| compound | symmetry | theory | result |
|---|---|---|---|
| Cu2TeS3 | No. 9 | r²SCAN | electron Fröhlich parameter α_e 0.375; electron polaron binding energy E_p 8.8 meV; m*_pol (electron) 0.58 m0; Fröhlich α (holes) 0.611; E_bind of the hole polaron 14 meV; hole polaron effective mass 1.6 m0 |
| La2Zr2O5S2 | I4/mmm | r²SCAN | electron Fröhlich parameter α_e 2.01; electron polaron binding energy E_p 133 meV; m*_pol (electron) 1.2 m0; Fröhlich α (holes) 2.22; E_bind of the hole polaron 148 meV |
| Ca3Bi2 | No. 164 | r2SCAN+rVV10 and r2SCAN | electron Fröhlich parameter α_e 0.907; electron polaron binding energy E_p 19 meV; m*_pol (electron) 0.69 m0; Fröhlich α (holes) 0.760; E_bind of the hole polaron 16 meV; hole polaron effective mass 0.33 m0 |
| Na2Cd3(P2O7)2 | No. 2 | r²SCAN | electron Fröhlich parameter α_e 2.67; electron polaron binding energy E_p 144 meV; m*_pol (electron) 0.81 m0; Fröhlich α (holes) 8.64; average longitudinal optical (LO) phonon energy 52 meV |